[PET-MAD-S 1.6+D3(BJ) (machine-learned potential)] Cs2NbSbW2O12 (space group #12): unit cell volume (36 atoms) = 551.7 Å³
[PET-OMat-S+D3(BJ) (machine-learned potential)] LiCd2GaSe3S (space group Cc): conventional cell volume (32 atoms) = 791.1 Å³
[r2SCAN+rVV10] AuLaSb2 (space group #129): unit cell volume (8 atoms) = 208.5 Å³
[r2SCAN] WTa6Cu3O19 (space group #176): conventional cell volume (58 atoms) = 676.3 Å³, volume per atom = 11.66 Å³